{"compound": "Co2FeSc3", "space_group": "P4/mmm", "method": "DFT (r2SCAN)", "average volume of scandium atoms by Bader partitioning [Å³]": 11.1, "average volume of iron atoms by Bader partitioning [Å³]": 22.5, "average volume of cobalt atoms by Bader partitioning [Å³]": 20.6}
{"compound": "Pt4Pd4Ir", "space_group": "I4/mmm", "method": "DFT (r2SCAN)", "average volume of iridium atoms by Bader partitioning [Å³]": 15.2, "average volume of palladium atoms by Bader partitioning [Å³]": 14.1, "average volume of platinum atoms by Bader partitioning [Å³]": 15.9}
{"compound": "MoPaNa2O6", "space_group": "C2/m", "method": "DFT (r2SCAN)", "average volume of sodium atoms by Bader partitioning [Å³]": 8.6, "average volume of protactinium atoms by Bader partitioning [Å³]": 15.9, "average volume of molybdenum atoms by Bader partitioning [Å³]": 9.4, "average volume of oxygen atoms by Bader partitioning [Å³]": 14.7}
{"compound": "BiLaBa3S6", "space_group": "R-3c", "method": "r²SCAN+rVV10", "average volume of barium atoms by Bader partitioning [Å³]": 27.1, "average volume of lanthanum atoms by Bader partitioning [Å³]": 22.5, "average volume of bismuth atoms by Bader partitioning [Å³]": 20.2, "average volume of sulfur atoms by Bader partitioning [Å³]": 31.8}
{"compound": "InZn4Pd5", "space_group": "P4/mmm", "method": "DFT (r2SCAN)", "average volume of palladium atoms by Bader partitioning [Å³]": 17.0, "average volume of zinc atoms by Bader partitioning [Å³]": 11.2, "average volume of indium atoms by Bader partitioning [Å³]": 16.1}
{"compound": "Ni10SrP6", "space_group": "Cmce", "method": "DFT (r2SCAN)", "average volume of strontium atoms by Bader partitioning [Å³]": 18.1, "average volume of nickel atoms by Bader partitioning [Å³]": 10.9, "average volume of phosphorus atoms by Bader partitioning [Å³]": 15.6}
{"compound": "RuScP", "space_group": "P-62m", "method": "DFT (r2SCAN)", "average volume of scandium atoms by Bader partitioning [Å³]": 9.8, "average volume of ruthenium atoms by Bader partitioning [Å³]": 17.4, "average volume of phosphorus atoms by Bader partitioning [Å³]": 17.4}
{"compound": "stibioclaudetite (SbAsO3)", "space_group": "P21/c", "method": "r²SCAN+rVV10", "average volume of antimony atoms by Bader partitioning [Å³]": 20.1, "average volume of arsenic atoms by Bader partitioning [Å³]": 15.9, "average volume of oxygen atoms by Bader partitioning [Å³]": 14.5}
{"compound": "TiPt2Zn", "space_group": "Pmmn", "method": "DFT (r2SCAN)", "average volume of titanium atoms by Bader partitioning [Å³]": 9.1, "average volume of platinum atoms by Bader partitioning [Å³]": 19.4, "average volume of zinc atoms by Bader partitioning [Å³]": 11.0}
{"compound": "Nb7P4", "space_group": "C2/m", "method": "DFT (r2SCAN)", "average volume of niobium atoms by Bader partitioning [Å³]": 14.6, "average volume of phosphorus atoms by Bader partitioning [Å³]": 17.7}
{"compound": "Pt2VNb", "space_group": "P4/mmm", "method": "DFT (r2SCAN)", "average volume of niobium atoms by Bader partitioning [Å³]": 12.9, "average volume of vanadium atoms by Bader partitioning [Å³]": 10.1, "average volume of platinum atoms by Bader partitioning [Å³]": 18.7}
{"compound": "AlZn7Ag3", "space_group": "P3m1", "method": "DFT (r2SCAN)", "average volume of silver atoms by Bader partitioning [Å³]": 19.1, "average volume of zinc atoms by Bader partitioning [Å³]": 15.3, "average volume of aluminum atoms by Bader partitioning [Å³]": 11.7}
{"compound": "FeEuP2O7", "space_group": "P-1", "method": "r²SCAN+U", "average volume of europium atoms by Bader partitioning [Å³]": 18.0, "average volume of iron atoms by Bader partitioning [Å³]": 10.6, "average volume of phosphorus atoms by Bader partitioning [Å³]": 2.8, "average volume of oxygen atoms by Bader partitioning [Å³]": 14.3}
{"compound": "AuPtSe4", "space_group": "C2/m", "method": "r²SCAN+rVV10", "average volume of platinum atoms by Bader partitioning [Å³]": 18.0, "average volume of gold atoms by Bader partitioning [Å³]": 20.0, "average volume of selenium atoms by Bader partitioning [Å³]": 21.4}
{"compound": "Ga2Ni5Ti", "space_group": "I4/mmm", "method": "DFT (r2SCAN)", "average volume of titanium atoms by Bader partitioning [Å³]": 9.1, "average volume of nickel atoms by Bader partitioning [Å³]": 12.2, "average volume of gallium atoms by Bader partitioning [Å³]": 11.6}
{"compound": "AlPtTa", "space_group": "I4mm", "method": "DFT (r2SCAN)", "average volume of tantalum atoms by Bader partitioning [Å³]": 17.2, "average volume of platinum atoms by Bader partitioning [Å³]": 21.7, "average volume of aluminum atoms by Bader partitioning [Å³]": 7.6}
{"compound": "Zr4PtAu", "space_group": "P4/mcc", "method": "DFT (r2SCAN)", "average volume of zirconium atoms by Bader partitioning [Å³]": 18.7, "average volume of platinum atoms by Bader partitioning [Å³]": 24.6, "average volume of gold atoms by Bader partitioning [Å³]": 25.0}
{"compound": "InPt2Ho", "space_group": "P63/mmc", "method": "DFT (r2SCAN)", "average volume of holmium atoms by Bader partitioning [Å³]": 15.3, "average volume of platinum atoms by Bader partitioning [Å³]": 23.3, "average volume of indium atoms by Bader partitioning [Å³]": 17.7}
{"compound": "CrW6V", "space_group": "Cmmm", "method": "DFT (r2SCAN)", "average volume of vanadium atoms by Bader partitioning [Å³]": 10.0, "average volume of tungsten atoms by Bader partitioning [Å³]": 16.5, "average volume of chromium atoms by Bader partitioning [Å³]": 11.2}
{"compound": "ThCr2Si2-type Rh2BaAs2", "space_group": "I4/mmm", "method": "DFT (r2SCAN)", "average volume of barium atoms by Bader partitioning [Å³]": 26.5, "average volume of rhodium atoms by Bader partitioning [Å³]": 18.2, "average volume of arsenic atoms by Bader partitioning [Å³]": 22.0}
{"compound": "Ba6N3Br2Cl", "space_group": "P-3m1", "method": "r²SCAN+rVV10", "average volume of barium atoms by Bader partitioning [Å³]": 27.6, "average volume of nitrogen atoms by Bader partitioning [Å³]": 21.6, "average volume of bromine atoms by Bader partitioning [Å³]": 38.0, "average volume of chlorine atoms by Bader partitioning [Å³]": 33.2}
{"compound": "Sn3NiHf5", "space_group": "P63/mcm", "method": "DFT (r2SCAN)", "average volume of hafnium atoms by Bader partitioning [Å³]": 16.2, "average volume of nickel atoms by Bader partitioning [Å³]": 18.0, "average volume of tin atoms by Bader partitioning [Å³]": 27.8}
{"compound": "CdSe2O5", "space_group": "C2/c", "method": "DFT (r2SCAN)", "average volume of cadmium atoms by Bader partitioning [Å³]": 14.5, "average volume of selenium atoms by Bader partitioning [Å³]": 15.6, "average volume of oxygen atoms by Bader partitioning [Å³]": 15.2}
{"compound": "In2SnBr2Cl2", "space_group": "C2/m", "method": "r²SCAN+rVV10", "average volume of indium atoms by Bader partitioning [Å³]": 30.0, "average volume of tin atoms by Bader partitioning [Å³]": 21.9, "average volume of bromine atoms by Bader partitioning [Å³]": 39.6, "average volume of chlorine atoms by Bader partitioning [Å³]": 30.3}
{"compound": "HfZrRh2", "space_group": "Cmcm", "method": "DFT (r2SCAN)", "average volume of hafnium atoms by Bader partitioning [Å³]": 12.7, "average volume of zirconium atoms by Bader partitioning [Å³]": 14.3, "average volume of rhodium atoms by Bader partitioning [Å³]": 22.1}
{"compound": "BiY5P6", "space_group": "C2/m", "method": "DFT (r2SCAN)", "average volume of yttrium atoms by Bader partitioning [Å³]": 15.2, "average volume of bismuth atoms by Bader partitioning [Å³]": 22.8, "average volume of phosphorus atoms by Bader partitioning [Å³]": 30.3}
{"compound": "struvite-type KMgAsO4·6H2O", "method": "r²SCAN+rVV10", "average volume of potassium atoms by Bader partitioning [Å³]": 22.2, "average volume of magnesium atoms by Bader partitioning [Å³]": 4.7, "average volume of hydrogen atoms by Bader partitioning [Å³]": 1.8, "average volume of arsenic atoms by Bader partitioning [Å³]": 8.0, "average volume of oxygen atoms by Bader partitioning [Å³]": 18.2}
{"compound": "GaRu2B", "space_group": "Cmcm", "method": "DFT (r2SCAN)", "average volume of ruthenium atoms by Bader partitioning [Å³]": 14.6, "average volume of gallium atoms by Bader partitioning [Å³]": 10.7, "average volume of boron atoms by Bader partitioning [Å³]": 7.3}
{"compound": "FrKS", "space_group": "P4/nmm", "method": "r²SCAN+rVV10", "average volume of francium atoms by Bader partitioning [Å³]": 45.0, "average volume of potassium atoms by Bader partitioning [Å³]": 21.1, "average volume of sulfur atoms by Bader partitioning [Å³]": 41.8}
{"compound": "C15H11NS", "space_group": "Cmc21", "method": "r²SCAN+rVV10", "average volume of carbon atoms by Bader partitioning [Å³]": 11.1, "average volume of hydrogen atoms by Bader partitioning [Å³]": 6.4, "average volume of nitrogen atoms by Bader partitioning [Å³]": 11.4, "average volume of sulfur atoms by Bader partitioning [Å³]": 25.3}
{"compound": "AgNbP2O8", "space_group": "C2/m", "method": "DFT (r2SCAN)", "average volume of silver atoms by Bader partitioning [Å³]": 25.4, "average volume of niobium atoms by Bader partitioning [Å³]": 8.8, "average volume of phosphorus atoms by Bader partitioning [Å³]": 2.9, "average volume of oxygen atoms by Bader partitioning [Å³]": 16.1}
{"compound": "Ti2Pd4Au3", "space_group": "C2/m", "method": "DFT (r2SCAN)", "average volume of titanium atoms by Bader partitioning [Å³]": 9.7, "average volume of palladium atoms by Bader partitioning [Å³]": 16.4, "average volume of gold atoms by Bader partitioning [Å³]": 18.6}